Compound, Symmetry, System, Functional, Remark, Result
Cu2LuLaO2Te2, No. 99, -, MACE-MPA-0+D3(BJ) (machine-learned potential), -, atomic volume 18.6 Å^3/atom
germanium monoxide, No. 29, "Ga-for-Ge substitution (GaGe), in the growth regime where the defect forms most readily", r2SCAN+rVV10 with HSE06 band edges, further charges may be stable, ΔEf(q = 0) with the Fermi energy at the VBM 1.13 eV; ΔEf(q = -1) with the Fermi energy at the VBM 2.12 eV
Zn4OS3, No. 215, -, HSE, -, formation energy per atom -1.03 eV per atom
alpha-aluminum oxide, No. 167, N-for-O substitution paired with a H interstitial (N_O–H_i), PBE0, -, metastable (+2/+3) charge transition level above the VBM 1.01 eV
ScTaO4, P2/m, "neutral Ta vacancy, 24-atom cell", optB88-vdW, "doubtful: the cell, or its vacuum, may be too small for this result", net magnetic moment of the simulation cell (spin only) 3 μ_B; max. atomic spin moment ms 0.764 μ_B
rutile MgF2, P42/mnm, O on F's site, DD-RSH-CAM, further charges may be stable, "E_ZPL (hole capture, initial charge -1) 8.98 eV; relaxation energy for hole capture in charge state -1 1.98 eV; average vibrational quantum for hole capture by a center of charge -1 65 meV; lower bound to the Huang-Rhys S factor for hole capture at a centre in charge state -1 30.4; classical activation energy for non-radiative capture of a hole by the defect with charge -1 6.19 eV; peak photon energy emitted if hole capture by the -1 charge state is radiative 7.00 eV"
ordered WSe1.5Te0.5, No. 187, -, rVV10, doubtful, electron band mass 0.49 mₑ
ScZrAu2Ga2, P-6m2, -, r²SCAN, -, Im ε_inter at ħω = 0.5 eV 29; Im ε_inter at ħω = 0.75 eV 31; Im ε_inter at ħω = 1 eV 26; Im ε_inter at ħω = 1.25 eV 15; Im ε_inter at ħω = 1.5 eV 18; Im ε_inter at ħω = 2 eV 24
MgTi2B6, P6/mmm, -, LDA, -, formation energy per atom -0.77 eV per atom
In4BaI6, No. 8, -, r2SCAN+rVV10, -, atomic volume 41.6 Å^3/atom
Mg2Na14Te9, No. 147, "missing Te atom (VTe), 1a site at (0, 0, 0)", DD-RSH-CAM, further charges may be stable, (+1/+2) charge transition level above the VBM 2.29 eV; (+1/+2) charge transition level below the CBM 1.73 eV; (0/+1) charge transition level above the VBM 2.84 eV; (0/+1) charge transition level below the CBM 1.19 eV
ZnNi2La2, No. 15, -, r²SCAN, -, closest Ni–Ni contact distance 2.55 Å; nearest-neighbour bond length d(Ni–Zn) 2.59 Å; nearest-neighbour bond length d(La–Ni) 2.87 Å
BiGaZn2O6, No. 146, -, MACE-MPA-0 (machine-learned potential), -, atomic volume 11.6 Å^3/atom
HfCaN2, No. 166, -, r²SCAN, -, electron mass m* in the basal (ab) plane 0.30 mₑ; c-axis electron effective mass 0.32 mₑ
LaTh3N4, Cmmm, -, r²SCAN, -, wavelength of the reflectance dip 500 nm; reflectance at the dip minimum 7 %
cotunnite HfO2, Pnma, +1.5% biaxial strain in the (001) plane, r²SCAN, -, largest Hf–ligand distance in the first coordination shell 2.559 Å; strain perpendicular to the (001) plane -1.232 %
TeSe2, C2/m, -1% uniaxial strain along [001], optB86b-vdW, doubtful: it relaxed to a cell whose proportions differ from the given one's by over 8%, frequency of the lowest Γ-point optical mode (negative values denote imaginary frequencies) -69.02 1/cm
amorphous C15Si85 (2.435 g/cm3), -, -, r2SCAN with HSE06's shift, a learned potential made the glass; this method failed a lab check: refractive index, real part of the refractive index at 633 nm 3.943
Ni2ZrSc2, No. 127, -, r²SCAN, -, Im ε_inter at ħω = 0.5 eV 58; Im ε_inter at ħω = 0.75 eV 40; Im ε_inter at ħω = 1 eV 33; Im ε_inter at ħω = 1.25 eV 28; Im ε_inter at ħω = 1.5 eV 27; Im ε_inter at ħω = 2 eV 20
Ga4BiSb3, I4mm, -, vdW-DF-cx, -, density of states N(E) averaged over approximately EF ± 0.2 eV 0.350 states/eV per atom
AlAu3, No. 59, -, r²SCAN, -, atomic volume 16.8 Å^3/atom
Cs2Pb2PoCO3F2, No. 156, -, HSE06 with spin-orbit coupling, -, HSE06 band-gap energy (SOC included) 0.19 eV; difference between the minimum direct gap and the fundamental gap (HSE06+SOC) 0.00 eV
BaLaNiO4, I4mm, -, r²SCAN, -, Weiss temperature θW 697 K
InNb3Ti, No. 12, -, r²SCAN, -, reflectance at 450 nm 53 %; reflectance at 550 nm 58 %; reflectance at 633 nm 59 %; reflectance at 650 nm 59 %